First-principles data

Lu₃CuO₆ (space group P1̄, No. 2), +1.5% uniaxial strain along [010]
functional: r2SCAN
distance from copper to the furthest atom in its first coordination sphere: 1.893 Å
avg. transverse strain ε_T: -0.408 %